R-3m Ba2NF(10-14) on I-42d MgGeP2(001)
functional: r²SCAN+rVV10
W$_{sep}$: 1.61 J/m2
minimum interfacial distance: 1.61 angstrom
interface dipole barrier: -2.59 eV

orthorhombic GeVO$_{4}$ (Cmmm, orthorhombic)
functional: r²SCAN+U
highest lattice vibrational frequency: 845 cm^-1
phonon band centre: 429 cm^-1
Debye temperature from the first moment of the phonon density of states: 824 K
largest gap in the phonon spectrum: 0 cm^-1
vibrational zero-point energy: 79.8 meV atom⁻¹
specific heat at constant volume at 298 K: 0.558 J/g·K

tetragonal Rh$_{3}$V$_{2}$O$_{10}$ (P4$_{2}$/mnm, tetragonal), double counting: following, bands: pbesol, kelvin: 600
functional: PBEsol+DMFT at 600 K, paramagnetic
band gap of the paramagnetic state from DMFT: 0.0 eV
maximum persistent local magnetic moment along one axis in the paramagnetic state (DMFT): 0.26 μ_B
largest DMFT instantaneous local moment m$_{inst}$ along the spin quantisation axis: 1.38 μ_B

orthorhombic NaCa$_{3}$Bi$_{2}$H(100) surface (Immm, orthorhombic), 6.9-Å-thick slab
functional: HSE06
remark: doubtful: it includes the strain energy of another functional's geometry
surface energy: 0.94 J/m2

hexagonal Ca$_{3}$PtAl$_{3}$Ge$_{2}$ (P$\bar{6}$2m, hexagonal)
functional: PBEsol + SOC
Drude plasma frequency: 3.1 eV
Fermi-surface rms of the electron group velocity: 0.50 ×10⁶ m/s
N(E$_{F}$) for both spins: 0.30 per eV per atom
λ: 0.26
transport e-ph coupling strength (λ$_{tr}$): 0.27
λ$_{tr}$-weighted median phonon energy: 23 meV

tetragonal hafnia(001) surface, terminated by O over Hf
functional: r²SCAN
outward relaxation of surface O atoms relative to the slab center: 0.02 angstrom

Hf2VTe6 (C2/m)
functional: optB88-vdW
near-Fermi-level density of states (DOS, window half-width ≈ 0.2 eV): 0.634 states/eV per atom
spin polarisation near the Fermi level: 68.32 %
maximum local spin moment: 1.875 μ_B

hexagonal Lu$_{2}$ReRu$_{3}$ (P6$_{3}$/mmc, hexagonal)
functional: r²SCAN
ΔH$_{f}$: -0.37 eV per atom

tetragonal Mg$_{2}$LaSi$_{2}$ (I4/mmm, tetragonal), substitutional arsenic impurity at the silicon site ($\mathrm{As_{Si}}$), 10% As substitution
functional: vdW-DF
near-Fermi-level density of states (DOS, window half-width ≈ 0.4 eV): 0.414 states/eV per atom

rhombohedral Mg$_{2}$Ni$_{3}$Si (R$\bar{3}$m, rhombohedral)
functional: r²SCAN
electrical resistivity at 300 K: 13.0 μΩ-cm

hexagonal Ti$_{4}$SiC$_{2}$S (P$\bar{6}$m2, hexagonal)
functional: r²SCAN
volume per atom: 12.7 Å^3/atom

tetragonal Sc$_{2}$ZrIn (P4/mmm, tetragonal)
functional: HSE06
remark: without LO-TO splitting
highest optical phonon frequency at Γ: 211 cm^-1

tetragonal Sr$_{2}$Pd$_{4}$Ga$_{3}$Al (P$\bar{4}$m2, tetragonal)
functional: r²SCAN
absorption cross section per particle volume (C$_{abs}$/V) for a small sphere immersed in water, 400 to 700 nm: 35 μm²/μm³
absorption cross section per particle volume (C$_{abs}$/V) for a small sphere immersed in water, 700 to 1350 nm: 3.9 μm²/μm³

orthorhombic CaPtGa$_{2}$ (Cmcm, orthorhombic)
functional: r²SCAN
mean net atomic charge of Ca from Bader analysis: 1.39 e
mean net atomic charge of Pt from Bader analysis: -1.57 e
mean net atomic charge of Ga from Bader analysis: 0.09 e

hexagonal C$_{9}$H$_{9}$BN$_{6}$O$_{3}$ (P6$_{3}$/m, hexagonal)
functional: r²SCAN+rVV10
stiffness matrix element C$_{11}$: 45.9 GPa
stiffness matrix element C$_{12}$: 23.6 GPa
stiffness matrix element C$_{13}$: 0.6 GPa
stiffness matrix element C$_{33}$: 26.1 GPa
stiffness matrix element C$_{44}$: 0.6 GPa

orthorhombic ordered Ta$_{0.5}$Nb$_{0.5}$Au (Cmm2, orthorhombic)
functional: r²SCAN
reflectance (λ = 450 nm): 55 %
reflectance (λ = 550 nm): 58 %
reflectance (λ = 633 nm): 57 %
reflectance (λ = 650 nm): 58 %